First-principles data

Formula & Space group & Case & Functional & Remark & Result \\
\hline
Ba5Ru2O10 & C222_1, #20 & - & r2SCAN shifted to the HSE06 gap & - & long-wavelength refractive index 2.21; electronic dielectric constant 4.88; refractive index at 589 nm 2.35; birefringence Δn at long wavelengths 0.107; double refraction for 589 nm light 0.166; direct optical absorption onset E_onset at 1 μm⁻¹ 2.70 eV \\
KTb(SeO4)2 & P-3, #147 & - & hybrid DFT (HSE06) & 4f levels left out & calculated band gap E_g 6.05 eV \\
rubidium copper trifluoride (RbCuF3) & P4/mbm, #127 & - & r2SCAN shifted to the HSE06 gap & - & direct optical absorption onset E_onset at 1 μm⁻¹ 4.64 eV; calculated optical absorption onset relative to E_g 0.03 eV; direct optical absorption onset E_onset at 10 μm⁻¹ 4.64 eV; α at 589 nm (direct transitions only) 0.00 per μm; ideal solar cell efficiency η (thickness L = 0.5 μm, direct absorption) 0.0 % \\
Mg5Ga2 & Ibam & (010) surface, ending in Mg over Ga & DFT (r2SCAN) & - & isotropic part of the surface stress tensor (positive for tension) 0.2 N/m \\
C11H19NO5 & P2_1, #4 & - & r2SCAN+rVV10 & - & C 2p orbital occupancy per atom 2.7; C 2p-band center vs. VBM (occupied states) -4.73 eV; H 1s orbital occupancy per atom 0.7; H 1s-band center vs. VBM (occupied states) -4.85 eV; O 2p orbital occupancy per atom 4.6; O 2p-band center vs. VBM (occupied states) -3.63 eV \\
Pt3TeSe3S2 & Cm & - & rev-vdW-DF2 & - & cell volume per atom 21.1 A^3/atom \\
CaMn2I6 & P-31m, #162 & - & hybrid DFT (HSE06) & - & maximum absolute local magnetic moment on Mn (atomic-sphere integration) 4.64 Bohr magnetons \\
Na3Tl3MgCl8 & R-3m & - & hybrid DFT (HSE06) & - & calculated smallest direct gap 4.21 eV; calculated band gap including spin-orbit coupling 3.62 eV; calculated minimum direct band gap with spin-orbit coupling 4.01 eV \\
Ca5As3H & P6_3/mcm, #193 & - & DFT (r2SCAN) & - & nearest-neighbour bond length d(Ca–H) 2.67 Å; nearest-neighbour bond length d(Ca–As) 2.89 Å \\
ZnCr5S8 & I-4m2 & at 600 K & DFT (r2SCAN) & - & κ_lat 5.6 W/(m·K); k_L (no isotope scattering) 5.7 W/(m·K); lattice thermal conductivity at a grain size of 100 nm 3.5 W/(m·K); lattice thermal diffusivity 2.5 mm²/s; C_V/V 2.23 MJ/(m³ K); specific-heat-weighted anharmonic phonon linewidth in percent of frequency 1.6 \\
Hf2RuAu & Fm-3m & on the lattice of Hf2RuCu & hybrid DFT (HSE06) & - & lowest zone-center optical phonon frequency (negative if imaginary) 79.15 cm⁻¹ \\
TlRe3Se4Cl2 & P-1, #2 & at 300 K & r2SCAN+rVV10 & - & lattice thermal conductivity along the a axis 0.89 W/(m·K); b-direction phonon thermal conductivity k_ph 0.43 W/(m·K); c-axis lattice thermal conductivity 0.46 W/(m·K) \\